First-principles data

Task: estimate the r2SCAN+rVV10 and r2SCAN result for rhombohedral AsBa$_{6}$P$_{3}$ (R3).
Answer: stiffness matrix element C$_{15}$ 0.3 GPa

Q: What does r²SCAN give for triclinic LaNaO$_{8}$S$_{2}$ (P$\bar{1}$)?
A: The stiffness matrix element C$_{45}$ is 3.2 GPa, the stiffness matrix element C$_{46}$ is 5.6 GPa and the stiffness matrix element C$_{56}$ is -3.3 GPa.